r²SCAN+rVV10 and r²SCAN gives monoclinic LaInGeS4 (P21) a maximum longitudinal piezoelectric stress coefficient of 0.17 C m⁻², a highest longitudinal piezoelectric charge constant d of 6.8 pC/N, a largest shear piezoelectric modulus d of 16.7 pC/N, a magnitude of the hydrostatic piezoelectric coefficient dh of 3.3 pC/N, a maximum longitudinal piezoelectric voltage coefficient of 41.5 mV m/N and a maximum thickness-mode electromechanical coupling coefficient k_t² of 0.3 %.
r²SCAN+rVV10 gives hexagonal InGaBP3 (P63mc) (biaxially strained by -2% in the (0001) plane) a volume per atom of 18 Å3/atom.
r2SCAN meta-GGA predicts that the 4H-SiC–a-PO2.14N0.24 interface (remark: a learned potential made the glass) has a dielectric layer mass density of 1.888 g/cm3 and an electronic contribution to the insulator's dielectric constant of 2.033.
r²SCAN+U shifted to the HSE06 gap predicts that ZnFe2F6 (P42/mnm) has an ordinary refractive index at 589 nm of 1.55 and a refractive index along the c axis at 589 nm of 1.56.
DFT-LDA gives Fe3N8 (R-3m) (spins 120° order) a maximum site-projected spin moment of 0.960 Bohr magnetons and an energy referenced to the calculation started from parallel spins of 52.43 meV per Fe atom.
r2SCAN meta-GGA gives orthorhombic MoRh2Pt (Amm2) a number of 4d electrons per molybdenum atom in filled states of 5.1, a normalized first moment of the occupied Mo 4d projected density of states about EF of -3.46 eV, a number of 4d electrons per rhodium atom in filled states of 8.2, a normalized first moment of the occupied Rh 4d projected density of states about EF of -3.28 eV, a number of 5d electrons per platinum atom in filled states of 8.8 and a normalized first moment of the occupied Pt 5d projected density of states about EF of -4.44 eV.
HSE06, as a correction to r²SCAN+rVV10 gives the (010) surface of orthorhombic GaSbO4 (gallium antimonate) (Cmmm) a surface ionisation energy calculated with HSE06 of 9.06 eV and a surface hybrid-functional (HSE06) electron affinity at the most stable facet of 6.01 eV.
r2SCAN meta-GGA predicts that monoclinic Gd3Am2O10 (C2/m) has a density of states at the Fermi level with spin-orbit coupling of 0.16 per eV per atom.
r2SCAN meta-GGA predicts that AgCuN2 (C2/m) has a lowest ω_opt(Γ) (< 0 if imaginary) of 133.7 cm⁻¹.
r²SCAN+rVV10 predicts that triclinic C6H12CaO14P2 (P-1) has a ratio of bulk modulus to shear modulus of 1.67, a P-wave velocity VP of 4.28 km/s, a transverse sound velocity of 2.47 km/s, a mean sound speed of 2.74 km/s, a Debye temperature θD of 383 K and a minimum lattice thermal conductivity κ_min of 1.1 W/mK.
r2SCAN meta-GGA gives NaRa2IrO6 (Fm-3m) a density of states at the Fermi level with spin-orbit coupling of 0.42 per eV per atom.
r2SCAN meta-GGA gives Sc6SnS4 (Cmcm) an electronic DOS at the Fermi energy of 0.53 per eV per atom.
r2SCAN meta-GGA gives rhombohedral Ag2Zr3OF12 (R-3m) a valence-band separation Ev1 − Ev2 of 0.00 eV.
r²SCAN shifted to the HSE06 gap gives BaNH (Cmcm) a computed excess of the optical onset over the energy gap of 0.37 eV, a direct optical absorption onset E_onset at 10 μm⁻¹ of 3.59 eV, a linear absorption coefficient (direct transitions, 589 nm) of 0.00 per μm and an ideal solar conversion efficiency of a 0.5 micron thick PV cell without phonon-assisted absorption of 7.2 %.
r2SCAN meta-GGA gives TiNb3Al4 (Pmn21) an elastic tensor component C11 of 253 GPa, an elastic tensor component C12 of 98.5 GPa, an elastic tensor component C13 of 96.7 GPa, an elastic tensor component C22 of 242 GPa, an elastic tensor component C23 of 79.0 GPa and an elastic tensor component C33 of 257 GPa.
DD-RSH-CAM gives V_{As} in orthorhombic GeAsSe (Pnna) a PL FWHM (300 K, electron capture, initial charge 0) of 0.34 eV.